Computed values

With r²SCAN+U, we obtain for PtMnSbO6 (space group C2/c) (T = 600 K) a median phonon group velocity (heat-carrying modes, minimum-κ direction) of 1.7 km/s and a median lifetime of heat-carrying phonons along the direction of lowest thermal conductivity of 6.2 ps.
Calculations on β-Ga2O3(010) with a TiNiGa overlayer with r²SCAN with HSE06 band edges (remark: this method failed its lab check) yield an n-type SBH of 0.03 eV and a p-type SBH of 4.15 eV.
Calculations on a Ca vacancy (V_Ca) in Ca2BiO6As (space group Cmc21) with HSE06 yield a (2+/1+) thermodynamic transition level above the valence band edge of 0.64 eV and a (2+/1+) thermodynamic transition level below the conduction band edge of 3.88 eV.
Calculations on In2ZnTe3S (space group P1) with HSE06 yield an ion-clamped dielectric constant of 7.62, a refractive index of 2.76, a linear birefringence of 0.122, a normal-incidence reflectivity from ε_∞ of 0.219 and an electronic polarisability of 35.7 Å³ per formula unit.
Calculations on NiRh2Se2 (space group Ibam) with r2SCAN yield an ω_p of 2.54 eV, a Fermi velocity v_F (rms) of 3.18 ×10⁵ m/s, a ρλ of 26.2 ×10⁻¹⁶ Ω m², a smallest principal plasma frequency of 2.01 eV, a ħω_p (max) of 2.89 eV and a best-axis ρλ of 20.5 ×10⁻¹⁶ Ω m².
Calculations on GaInHf4C2 (space group R-3m) (2/2 superlattice) with PBEsol yield a formation energy from the elements of -0.77 eV/atom.
Calculations on YNiRhGa2 (space group I-4m2) with r2SCAN yield a nearest-neighbour Ni–Ga distance of 2.41 Å, a nearest-neighbour Rh–Ga distance of 2.41 Å and a nearest-neighbour Y–Ga distance of 3.13 Å.
With r2SCAN, we obtain for Zr2TeSe (space group P4mm) an ω_p of 1.97 eV, a Fermi velocity v_F (rms) of 2.37 ×10⁵ m/s, a ρλ of 34.7 ×10⁻¹⁶ Ω m², a smallest principal plasma frequency of 0.75 eV, a ħω_p (max) of 2.36 eV and a best-axis ρλ of 24.9 ×10⁻¹⁶ Ω m².
Calculations on Au2ZrSc (space group P4/mmm) with r2SCAN yield an unscreened intraband plasma energy of 4.22 eV, a lowest of the three principal unscreened plasma energies of 3.97 eV, an energy of the lowest-lying plasmon of 12.44 eV, a −Re(ε)/Im(ε) at a wavelength of 633 nm of 0.53, an absorptance averaged over the solar spectrum in the opaque limit of 41 % and a daylight transmittance of a 10 nm film of 52 %.
With rigid-ion Morse (force field), we obtain for layered lithium chromium oxide (space group R-3m) ([0001] axis strained by +1.6%, remaining dimensions unchanged) (remark: not the ground state) an elastic strain energy of 1.360 meV atom⁻¹ and a uniaxial stress (tension positive) of 3.049 GPa.
Calculations on Ag3GeBr2F6 (space group C2/m) with r2SCAN yield a nearest-neighbour Ge–F distance of 1.79 Å, a nearest-neighbour Ag–F distance of 2.47 Å and a nearest-neighbour Ag–Br distance of 2.58 Å.
With LAK, we obtain for RuOsN4 (space group P2/m) (1/1 superlattice) a density of electronic states g(E) within roughly 0.4 eV on either side of the Fermi level of 0.372 states/eV per atom.
Calculations on MgSi (space group P21/m) with r2SCAN yield a reflectance at 450 nm of 59 %, a reflectance at 550 nm of 49 %, a reflectance at 633 nm of 49 % and a reflectance at 650 nm of 50 %.
Calculations on SrZrSe3 (space group Pnma) with r²SCAN+rVV10 yield an elastic constant C44 of 31.9 GPa, an elastic constant C55 of 26.7 GPa and an elastic constant C66 of 44.2 GPa.
Calculations on a-Ga16Ge50S34 with r²SCAN+rVV10 (remark: a learned potential made the glass) yield an electronic contribution to the dielectric constant of 15.8 and a static dielectric constant (electronic + ionic) of 23.6.
With r²SCAN+SOC, we obtain for Bi5Sn2Sr4 (space group P2/m) a formation energy from the elements of -0.69 eV/atom.
With r2SCAN, we obtain for AlGa7As8 (space group F-43m) an elastic constant C11 of 117 GPa, an elastic constant C12 of 50.9 GPa and an elastic constant C44 of 60.0 GPa.
Calculations on MgBiS2Br (space group C2/m) with r²SCAN shifted to the HSE06 gap yield a refractive index in the long-wavelength limit of 2.58, an ion-clamped dielectric constant of 6.66, a real refractive index (589 nm) of 2.78, a birefringence Δn at long wavelengths of 0.220, a double refraction for 589 nm light of 0.299 and an Abbe number of 10.
With r²SCAN+rVV10, we obtain for α-W(100) deposited on wurtzite-stannite copper zinc silicon sulfide (110) (remark: this method failed a lab check: work of separation) a separation work of 2.45 J/m^2.
Calculations on cubic scandium arsenide (100) deposited on tetragonal tantalum dioxide (110) with r²SCAN+rVV10 yield a shortest film–substrate distance of 2.13 Å and a ΔΦ (ScAs relative to TaO2) of 0.79 eV.
Calculations on barium iodide (space group P42/mnm) with diffusion Monte Carlo on cohesion (with LDA's fixed nodes, against r²SCAN) yield a DMC correction to the cohesive energy of 0.08 eV/atom.
Calculations on electrons in C6H6N4O3Pb (space group P-1) with r²SCAN+SOC (remark: The electrons are so heavy that they may hop rather than move in bands, which the calculation assumes) yield a peak τ-scaled power factor σS²/τ at 300 K of 6.3 ×10¹⁰ W/(m K² s), a peak τ-scaled power factor σS²/τ at 600 K of 6.0 ×10¹⁰ W/(m K² s) and a peak τ-scaled power factor σS²/τ at 900 K of 4.9 ×10¹⁰ W/(m K² s).
With r²SCAN+U, we obtain for RhCoBaO6 (space group P1) an average Bader volume per Ba atom of 25.7 Å^3, an average Bader volume per Co atom of 6.6 Å^3, an average Bader volume per Rh atom of 10.0 Å^3 and an average Bader volume per O atom of 14.0 Å^3.
With r²SCAN+U, we obtain for tetragonal lead titanate (space group P4mm) a net spin moment of 0.00 Bohr magnetons per atom.